| crystal | space group | method | cell volume (Z = 2) [Å³] | volume per atom [Å³] |
|---|---|---|---|---|
| intermetallic NaLi5Cu3Sn3 | P3m1 | DFT (r2SCAN) | 394.6 | 16.44 |